Within r2SCAN with HSE06 band edges, Mg on InGaAs2(110) (remark: this method failed a lab check: a barrier's change between two contacts on one III–V crystal; this method failed a lab check: a barrier's change between two nitrides or other such compounds on Si or Ge) is found to have an electron Schottky barrier of -0.20 eV and a hole Schottky barrier of 0.72 eV.
the Hf5Si3/Si(110) contact was studied in r2SCAN with HSE06 band edges (remark: this method failed its lab check), where its electron Schottky barrier equals 0.45 eV and its hole Schottky barrier equals 0.67 eV.